Calculated properties

compound	space group	method	result
monoclinic RbTlO	C2/m, no. 12	DFT-HSE06	cell volume (Z = 4) 314.3 Å³
orthorhombic Ti₄Pd₄AgAu₃	Imm2, no. 44	PET-OMat-S (machine-learned potential)	cell volume 391.8 Å³; number of formula units Z 2
monoclinic GdHfF₇	P2₁, no. 4	DFT-r2SCAN	cell volume 285.3 Å³; number of formula units Z 2; volume per atom 15.85 Å³
rhombohedral KLiNb₂O₆	R32, no. 155	MACE-MPA-0 (machine-learned potential)	cell volume (hexagonal axes) 375.2 Å³; number of formula units Z 3; volume per atom 12.51 Å³
orthorhombic Ag₂GeSeTe₂	Cmc2₁, no. 36	DFT-PBEsol	cell volume (24 atoms) 681.5 Å³; volume per atom 28.40 Å³
monoclinic ordered Sn₀.₃Ge₀.₄Si₀.₃	Cm, no. 8	MACE-MPA-0 (machine-learned potential)	cell volume 513.2 Å³; number of atoms in the cell 20
trigonal W₂S₃Se	P3̄m1, no. 164	GFN1-xTB (tight binding)	cell volume 209.9 Å³; number of formula units Z 2
Sc2GeTe	P63/mmc	vdW-DF3-opt2	cell volume 182.6 Å³; number of atoms in the cell 8; volume per atom 22.83 Å³